Simulation summary

crystal & symmetry & method & remark & result \\
\hline
orthorhombic SrCaZnS$_{3}$ & Cmcm, orthorhombic & DFT-PBEsol & - & unit-cell volume (Z = 4) 539.8 Å³ \\
tetragonal HfTaNbN$_{3}$ & I4mm, tetragonal & DFT-PBE & - & conventional cell volume (Z = 2) 133.8 Å³; volume per atom 11.15 Å³ \\
cubic TiMnRhGe & F$\bar{4}$3m, cubic & PET-OMat-S (machine-learned potential) & - & unit cell volume 214.2 Å³; number of atoms in the cell 16; volume per atom 13.39 Å³ \\
tetragonal RhPt$_{3}$ & P4/mmm, tetragonal & DFT-r2SCAN & - & unit cell volume (Z = 1) 60.00 Å³ \\
tetragonal SrPt$_{2}$ZnAl & I$\bar{4}$m2, tetragonal & LAK & - & unit cell volume (Z = 2) 204.5 Å³ \\
ZrSe2 & I41/amd & GFN1-xTB (tight binding) & - & unit-cell volume 311.4 Å³; number of atoms in the cell 12 \\
tetragonal CoZn & P4/mmm, tetragonal & DFT-r2SCAN & doubtful: it relaxed to a cell whose proportions differ from the given one's by over 8% & unit cell volume (2 atoms) 24.23 Å³ \\
cubic Li$_{2}$PtAl & F$\bar{4}$3m, cubic & r2SCAN+rVV10 & - & conventional cell volume (16 atoms) 215.5 Å³ \\